First-principles data

Within vdW-DF-cx, CdGeN₂ in I4̄2d, no. 122 is found to have a volume of 13.4 Å³ per atom.
Zn₂VO₄ in P4₁22, no. 91 was studied in r2SCAN, where its volume equals 10.6 Å³ per atom.
B2 PdAl in Pm-3m was studied in rVV10, where its volume equals 14.8 Å³ per atom.
BaLa₁₀Ru₇Rh₃Si₈O in Amm2, no. 38 was studied in r2SCAN, where its volume equals 23.1 Å³ per atom.
NaYAg₃Sc₃S₈ in R3̄m, no. 166 was studied in r2SCAN, where its volume equals 20.0 Å³ per atom.
Within r2SCAN+rVV10, TiZr₂S₅Se in Cm, no. 8 is found to have a volume of 22.2 Å³ per atom.
TiNbMoSi in P4mm, no. 99 was studied in PET-OMat-S (machine-learned potential), where its volume equals 15.8 Å³ per atom.
Within r2SCAN, V₃AlC₂ in P6₃/mmc, no. 194 is found to have a volume of 10.9 Å³ per atom.
Within PET-OMat-S (machine-learned potential), Zr₂TiRh₃ in Immm, no. 71 (+4.5% uniaxial strain along [001]) is found to have a volume of 17.6 Å³ per atom.
Within r2SCAN+rVV10, Cs₂PtTe₂ in Immm, no. 71 is found to have a volume of 37.5 Å³ per atom.
Within LDA, Bi₄SeTe₅ in R3̄m, no. 166 is found to have a volume of 32.1 Å³ per atom.
C₄H₉PO₄Te in Pc, no. 7 was studied in r2SCAN+D3(BJ), where its volume equals 11.8 Å³ per atom.